{"formula": "Sr₂ScAg₃Sb₄", "sg": "P4̄m2", "xc": "r2SCAN+rVV10", "ΔE_hull [meV atom⁻¹]": 133, "atomization energy per atom [eV atom⁻¹]": 3.49, "total DOS at the Fermi energy [per eV per atom]": 0.41, "γ_band [mJ/(mol K²)]": 9.7, "density [g/cm3]": 6.42, "formation enthalpy with spin-orbit coupling [eV atom⁻¹]": -0.614}